First-principles data

With r²SCAN with HSE06 band edges, we obtain for the point defect H$_{i}$ in zircon-type bismuth orthovanadate (remark: further charges may be stable) a (0/+1) charge transition level above the VBM of 2.76 eV and a donor ionization energy (0/+1) of 0.98 eV.